Calculated properties

Formula  Space group  Functional  Result
FeLa3Sb5  P63/mcm, no. 193  DFT (r2SCAN)  unit cell volume 500.8 Å³; number of atoms in the cell 18
Ge3Si7  Imm2  DFT (PBEsol)  unit cell volume 415.4 Å³; number of formula units Z 2
VZrP  Pnma, no. 62  DFT (r2SCAN)  unit cell volume 183.4 Å³; number of formula units Z 4
RhAsS4  C2/m, no. 12  r2SCAN+rVV10  unit cell volume 230.8 Å³; number of atoms in the cell 12; volume per atom 19.23 Å³
Ti4AgGa7Al4  Immm  DFT (r2SCAN)  unit cell volume (32 atoms) 490.6 Å³; volume per atom 15.33 Å³
Bi2GaZr6  P-62m, no. 189  HSE12s  unit cell volume 203.7 Å³; number of formula units Z 1; volume per atom 22.63 Å³
Y2Ir2Al  C2/c  DFT (r2SCAN)  unit cell volume (Z = 4) 407.2 Å³
MgCdZn3Te5  Imm2  PET-MAD-S 1.6 (machine-learned potential)  unit cell volume (20 atoms) 615.2 Å³; volume per atom 30.76 Å³